Formula, Space group, Functional, Remark, Total spin moment [μB/formula unit]
K3(PF6)2I, "R-3c, #167", r2SCAN+rVV10, -, 0.00
CuIrO2, "R-3m, #166", r2SCAN, -, 0.00
Ti3Co3NiPtAl2, "Cm, #8", BEEF-vdW, another spin order may be lower, 1.29
Cu2GaTe2I, "I-4m2, #119", r2SCAN+rVV10, -, 0.00
Sc8Al5N4, "P63/m, #176", r2SCAN, -, 0.00
KMgSb, "P4/nmm, #129", HSE06, -, 0.00
AlOI, Pca21, r2SCAN+rVV10, -, 0.00
Sc2FeVO6, R3, r2SCAN+rVV10, another spin order may be lower, 5.83